Compound; Symmetry; System; Theory; Remark; Result
In2ZnGeN4; I-42m; -; r²SCAN; -; "refractive index n_⊥ for polarisation normal to c 2.651; n (E ∥ c) 2.645"
Ba2AgTeO6; Fm-3m; -; r²SCAN; -; "reflectance trough wavelength 550 nm; R at the reflectance dip 1 %"
B20 chromium monogermanide; P213; under uniaxial strain of +1.5% in the [111] direction; r²SCAN; -; magnetic moment per atom 0.99 Bohr magnetons per atom
Sn2Sb2Te5; P-3m1; hole-type charge carriers; r2SCAN with spin–orbit coupling; The undoped crystal's own electrons and holes change the coefficient by 10 μV/K or more up to 10¹⁸ per cm³ at 300 K, up to 10¹⁹ at 600 K and up to 10²⁰ at 900 K, and the second set's often at heavier doping and lower temperature too. Those values hang on the gap, and on giving electrons and holes the same relaxation time. r2SCAN usually makes a gap too narrow. HSE06 gives these bands a gap of 0.15 eV; "absolute Seebeck coefficient S(T = 900 K) at doping level N = 1e+18 cm⁻³ 132 μV K⁻¹; absolute Seebeck coefficient S(T = 900 K) at doping level N = 1e+19 cm⁻³ 157 μV K⁻¹; absolute Seebeck coefficient S(T = 900 K) at doping level N = 1e+20 cm⁻³ 214 μV K⁻¹"